DFT results

With r²SCAN+U, we obtain for trigonal IrGaFeO6 in P-31c, No. 163 a mean Fe on-site force constant of 148 N/m, a mean Ga on-site force constant of 253 N/m, a mean Ir on-site force constant of 744 N/m and a mean O on-site force constant of 227 N/m.
Calculations on rhombohedral SnIn2MnO6 in R3, No. 146 with r²SCAN+U yield a mean Mn on-site force constant of 135 N/m, a mean In on-site force constant of 259 N/m, a mean Sn on-site force constant of 409 N/m and a mean O on-site force constant of 190 N/m.
Calculations on orthorhombic CuAsS2 in Pnma, No. 62 with r²SCAN+rVV10 yield a mean Cu on-site force constant of 82 N/m, a mean As on-site force constant of 126 N/m and a mean S on-site force constant of 136 N/m.